Calculated properties

compound; symmetry; theory; result
BLaNi3Pt; P6/mmm; r²SCAN; "energy above hull 37 meV/atom; cohesive energy 5.52 eV/atom; states at Fermi level 0.39 per eV per atom; unenhanced Sommerfeld coefficient 5.52 mJ/(mol K²); density 10.43 g/cm³; formation energy with spin-orbit coupling -0.556 eV/atom"
AgLaY; I4mm; r²SCAN; "energy above hull 40 meV/atom; cohesive energy 3.82 eV/atom; states at Fermi level 0.83 per eV per atom; unenhanced Sommerfeld coefficient 5.88 mJ/(mol K²); density 6.35 g/cm³"
AuGa2 with 1 of 14 Ga atoms replaced by Sn; -; r²SCAN; "volume change on forming from the elements 1.75 %; heat of formation -0.211 eV/atom; energy above competing phases 0.0099 eV/atom"
MgZrAuIn; Pmmm; r²SCAN; "energy above hull 98 meV/atom; cohesive energy 3.74 eV/atom; states at Fermi level 0.53 per eV per atom; unenhanced Sommerfeld coefficient 4.96 mJ/(mol K²); density 8.83 g/cm³; formation energy with spin-orbit coupling -0.449 eV/atom"